{"formula": "half-Heusler LiMgP", "sg": "F-43m", "xc": "r2SCAN+rVV10", "cell volume [Å³]": 213.6, "number of formula units Z": 4}
{"formula": "cubic SrLaBiTe", "sg": "F-43m", "xc": "r2SCAN+rVV10", "cell volume [Å³]": 2367, "number of atoms in the cell": 64}
{"formula": "cubic ZrIr2Zn", "sg": "Fm-3m", "xc": "r2SCAN", "cell volume [Å³]": 250.4, "number of formula units Z": 4}
{"formula": "orthorhombic Ba2BiGeS5", "sg": "Cmc21", "xc": "r2SCAN+rVV10", "cell volume [Å³]": 965.9, "number of atoms in the cell": 36, "volume per atom [Å³]": 26.83}
{"formula": "trigonal HfZrRuN3", "sg": "P3m1", "xc": "r2SCAN", "cell volume (6 atoms) [Å³]": 66.22}
{"formula": "Mn4NiC2As", "sg": "P-6m2", "xc": "r2SCAN+rVV10", "cell volume [Å³]": 87.62, "number of formula units Z": 1}
{"formula": "Mn3Co4", "sg": "R-3m", "xc": "MEAM (force field)", "cell volume (hexagonal axes) [Å³]": 240.3, "number of formula units Z": 3, "volume per atom [Å³]": 11.44}
{"formula": "tetragonal La2RhBi4", "sg": "P-4m2", "xc": "r2SCAN+rVV10", "cell volume [Å³]": 210.6, "number of formula units Z": 1}
{"formula": "hexagonal LaGaGe", "sg": "P-6m2", "xc": "MACE-MPA-0 (machine-learned potential)", "cell volume (3 atoms) [Å³]": 70.35}
{"formula": "triclinic NbTe2I2", "sg": "P-1", "xc": "HSE06+D3", "cell volume (10 atoms) [Å³]": 305.3}
{"formula": "tetragonal Rb2WF4Cl2", "sg": "P4/mmm", "xc": "PET-MAD-S 1.6 (machine-learned potential)", "remark": "doubtful: it relaxed to a cell whose proportions differ from the given one's by over 8%", "cell volume (Z = 1) [Å³]": 189.1}
{"formula": "KNdRu4P4", "sg": "C2/m", "xc": "r2SCAN", "cell volume (20 atoms) [Å³]": 358.8}
{"formula": "Li4Ta7Nb5O32", "sg": "P1", "xc": "r2SCAN+rVV10", "cell volume (48 atoms) [Å³]": 542.3}
{"formula": "tetragonal Zr3Au", "sg": "P4/mmm", "xc": "PET-OMAD-S (machine-learned potential)", "cell volume (Z = 1) [Å³]": 83.17}
{"formula": "trigonal PbTiCSn", "sg": "P3m1", "xc": "PET-OMat-S (machine-learned potential)", "cell volume [Å³]": 85.81, "number of atoms in the cell": 4}
{"formula": "monoclinic Y2Ti4Si3N3", "sg": "C2/c", "xc": "r2SCAN", "cell volume [Å³]": 665.3, "number of formula units Z": 4, "volume per atom [Å³]": 13.86}
{"formula": "rhombohedral NdThSbS", "sg": "R3m", "xc": "r2SCAN", "cell volume (hexagonal axes, 12 atoms) [Å³]": 334.9}
{"formula": "trigonal TaNbRu4", "sg": "P-3m1", "xc": "HSE06", "cell volume [Å³]": 180.8, "number of atoms in the cell": 12}
{"formula": "Hf2VB6", "sg": "P6/mmm", "xc": "r2SCAN", "cell volume [Å³]": 83.88, "number of atoms in the cell": 9}
{"formula": "In", "sg": "R-3m", "xc": "PBE", "cell volume (hexagonal axes) [Å³]": 83.10, "number of atoms in the cell": 3}
{"formula": "monoclinic BeAl4Te7", "sg": "P21", "xc": "HSEsol", "cell volume [Å³]": 704.6, "number of atoms in the cell": 24, "volume per atom [Å³]": 29.36}
{"formula": "tetragonal ErNi4P2", "sg": "P42/mnm", "xc": "r2SCAN", "cell volume [Å³]": 175.6, "number of formula units Z": 2}
{"formula": "rhombohedral BeZn4S4Se", "sg": "R3m", "xc": "r2SCAN+D4", "cell volume (hexagonal axes) [Å³]": 569.5, "number of atoms in the cell": 30}
{"formula": "Ba3ScAlO6", "sg": "Cmcm", "xc": "r2SCAN", "cell volume [Å³]": 691.0, "number of atoms in the cell": 44, "volume per atom [Å³]": 15.70}
{"formula": "monoclinic Th2N2BrCl", "sg": "P21/m", "xc": "r2SCAN+rVV10", "cell volume [Å³]": 241.6, "number of formula units Z": 2}
{"formula": "hexagonal La5Ag3", "sg": "P63/mcm", "xc": "r2SCAN", "cell volume (16 atoms) [Å³]": 494.6, "volume per atom [Å³]": 30.91}
{"formula": "rhombohedral Zr5Si", "sg": "R32", "xc": "r2SCAN+D3(BJ)-ATM", "cell volume (hexagonal axes, Z = 3) [Å³]": 380.6}
{"formula": "orthorhombic LaCu6In6", "sg": "Immm", "xc": "r2SCAN", "cell volume (26 atoms) [Å³]": 467.7, "volume per atom [Å³]": 17.99}
{"formula": "Mn4RhCo3", "sg": "I4/mmm", "xc": "PBEsol", "cell volume [Å³]": 187.1, "number of formula units Z": 2}
{"formula": "SrAl2C2", "sg": "Pnma", "xc": "r2SCAN", "cell volume (Z = 4) [Å³]": 271.8}
{"formula": "orthorhombic TiVSi4", "sg": "F222", "xc": "PBE", "cell volume (24 atoms) [Å³]": 322.5, "volume per atom [Å³]": 13.44}
{"formula": "monoclinic MnCrO4", "sg": "P21/c", "xc": "r2SCAN+rVV10", "cell volume [Å³]": 110.6, "number of atoms in the cell": 12}